When Cu₄NiGe₂S₇ (space group C2, no. 5) is calculated with r2SCAN, the volume of the unit cell (Z = 2) is 504.6 Å³.